crystal, symmetry, system, theory, remark, result
monoclinic Tb5AsSe5, C2/m, -, r²SCAN+rVV10, -, formation enthalpy -2.14 eV/atom
rhombohedral HfMoC2, R3m, -, DFT (r2SCAN), -, V_zz(Hf) -5.32 ×10²¹ V/m²; (V_xx − V_yy)/V_zz at the Hf site 0.00; absolute value of the nuclear quadrupole coupling constant of hafnium 433 MHz; highest ν_NQR(Hf) 92.9 MHz; V_zz(Mo) -9.33 ×10²¹ V/m²; (V_xx − V_yy)/V_zz at the Mo site 0.00
tetragonal ordered LaPt2Sn0.5Si1.5, P-4m2, -, DFT (r2SCAN), -, Bader partial charge averaged over La sites 1.65 e; Bader partial charge averaged over Pt sites -1.43 e; Bader partial charge averaged over Sn sites 0.61 e; Bader partial charge averaged over Si sites 0.60 e
trigonal Mg3Nb6O11, P-3m1, electrons in the conduction band, HSE06+SOC, -, highest power factor normalised by the relaxation time at 300 K 13 ×10¹⁰ W/(m K² s); highest power factor normalised by the relaxation time at 600 K 23 ×10¹⁰ W/(m K² s); highest power factor normalised by the relaxation time at 900 K 28 ×10¹⁰ W/(m K² s)
monoclinic LaPd2Sn2, C2/m, "(010)-oriented surface, 10.2 Å slab", PET-OMat-S (machine-learned potential), -, surface energy 1.03 J m⁻²
cubic Fe4N(100) grown on monoclinic Gd3BiO3(100), -, -, r²SCAN+rVV10, this method failed a lab check: work of separation, W_sep 1.97 J m⁻²
Ho2CuB4O10, P21/c, -, r²SCAN+U, -, V_zz(Cu) -17.5 ×10²¹ V/m²; (V_xx − V_yy)/V_zz at the Cu site 0.47; absolute value of the nuclear quadrupole coupling constant of copper 93.1 MHz; highest ν_NQR(Cu) 48.2 MHz
tetragonal La2Au3Ga4Sn, P-4m2, -, DFT (r2SCAN), -, ε_2^inter(3 eV) 15; ε_2^inter(5 eV) 7.2
TaV2C2, Immm, -, r²SCAN-L, -, formation enthalpy -0.62 eV/atom
tetragonal SrRhSi, P4/nmm, -, hybrid DFT (HSE06), -, lowest optical-branch frequency at the BZ center (negative for an imaginary mode) 90.57 cm^-1
rhombohedral ordered ScSb0.5As0.5, R-3m, (10-14)-oriented surface, DFT (r2SCAN), -, WF 4.29 eV
orthorhombic MnTa3Se8, Imm2, -, r²SCAN+rVV10, -, D(E_F) 0.36 per eV per atom
GeTeSe, P1, -, r²SCAN+rVV10, -, bulk modulus B 22 GPa
triclinic MgFe4(PO4)4, P1, -, r²SCAN+U, -, V_zz(Mg) 1.42 ×10²¹ V/m²; (V_xx − V_yy)/V_zz at the Mg site 0.78; absolute value of the nuclear quadrupole coupling constant of magnesium 6.85 MHz; highest ν_NQR(Mg) 1.88 MHz
monoclinic Na2SrNpO4, P2/m, -, DFT (r2SCAN), -, shortest Np–O distance 2.18 Å; shortest Sr–O distance 2.48 Å; shortest Na–O distance 2.49 Å
orthorhombic Ce2NHCl2, Ibam, -, DFT (r2SCAN), -, shortest Ce–N distance 2.30 Å; shortest Ce–H distance 2.51 Å; shortest Ce–Cl distance 3.09 Å
"tetragonal AgInTe2(001)/cubic InSb(100) interface, lattice match 2", -, -, hybrid DFT (HSE06), not checked against measurements, band offset VBM(film) − VBM(substrate) -0.13 eV; band offset CBM(film) − CBM(substrate) 0.59 eV
tetragonal BaMgSbF, P4/nmm, -, hybrid DFT (HSE06), -, calculated minimum direct band gap 1.757 eV
Cu3RuO6, R-3, -, DFT (r2SCAN), -, modulus of elasticity in shear 70.5 GPa; Young modulus 186 GPa; lateral contraction ratio ν 0.32; mass per unit volume 6.40 g/cm^3; bulk modulus of elasticity 172 GPa; universal anisotropy 0.11
Nb6VGa, Pm-3, -, DFT (r2SCAN), -, small-sphere absorption in water over the 400–700 nm range 12 μm²/μm³; small-sphere absorption in water over the 700–1350 nm range 3.0 μm²/μm³
triclinic C20H10N4O2, P-1, -, r²SCAN+rVV10, -, m_h* (12° from b*) 1.8 m0; hole band mass in a direction inclined at 11° to [100] 3.6 m0
"Si0.15625Ge0.71875Sn0.125/Ge interface, strained to Ge (001)", -, -, HSE06+SOC, -, calculated band gap E_g of the second layer 0.716 eV
SrAl2(P2O7)2, P-1, -, DFT (r2SCAN), -, square root of the per-axis mean-square displacement (MSD) of Sr at 298 K 0.119 Å; square root of the per-axis mean-square displacement (MSD) of Al at 298 K 0.066 Å; square root of the per-axis mean-square displacement (MSD) of P at 298 K 0.062 Å; square root of the per-axis mean-square displacement (MSD) of O at 298 K 0.083 Å
orthorhombic VWPd2, Cmmm, -, rMS-RPBEl, -, cell volume per atom 14.5 Å³ per atom
orthorhombic Al2GeO5, Pnnm, -, DFT (r2SCAN), -, wavenumber shift per unit pressure of the highest-lying mode 5.5 cm-1/GPa; γ_i of the highest-frequency mode 0.81; minimum Grüneisen coefficient of vibrational modes with wavenumbers of at least 50 cm-1 -3.8; K_0 149 GPa
orthorhombic Lu3Ga5, Pnma, -, DFT (r2SCAN), -, average Bader volume per Lu atom 15.8 Å³; average Bader volume per Ga atom 21.9 Å³
orthorhombic NpSeI, Pmmn, -, r²SCAN+rVV10, -, E_coh 4.65 eV/atom; mass per unit volume 6.51 g/cm^3; SOC-corrected formation energy -1.547 eV/atom
orthorhombic Ca4FeSn8, Pmm2, -, DFT (r2SCAN), -, net magnetic moment μ 0.00 μB/atom
V(110)/Ti-terminated Ti2AlN(0001), -, -, r²SCAN+rVV10, -, W_sep 5.04 J m⁻²; work of adhesion (capped at twice the metal surface energy) 5.04 J m⁻²; equilibrium contact angle 44 degrees; film–substrate separation 2.33 Å
orthorhombic LaRhO3(100) grown on cubic ZnS(110), -, -, r²SCAN+rVV10, -, W_sep 1.60 J m⁻²; smallest cross-interface atomic separation 2.04 Å; interface dipole potential -0.368 eV
monoclinic niobium diphosphide (NbP2), C2/m, -, PBEsol+DMFT, -, calculated energy gap 0.00 eV
tetragonal VCr2Mn3, P4/mmm, "neutral Mn_{V} defect, 24 atoms per supercell", SCAN, doubtful, spin polarisation near the Fermi level 56.20 %; highest spin magnetic moment among all atomic sites 2.925 μ_B